r²SCAN gives KAg2AsO4 (space group I-42m) a r2SCAN electronic dielectric constant of 3.77. r²SCAN predicts that GeTeS (space group P21/c) has a r2SCAN electronic dielectric constant of 8.24. r²SCAN predicts that ZnIn2SnP4 (space group I-4) has a r2SCAN electronic dielectric constant of 10.15. r²SCAN gives CsGaTe2 (space group I4/mcm) a r2SCAN electronic dielectric constant of 6.05.